compound & symmetry & theory & result \\
\hline
tetragonal RhCuAl$_2$ & P4/mmm & DFT (PBEsol) & volume of the conventional unit cell (Z = 1) 52.22 Å³ \\
tetragonal Sc$_3$AuAl$_2$ & P4/mmm & r2SCAN meta-GGA & unit cell volume 116.1 Å³; number of atoms in the cell 6 \\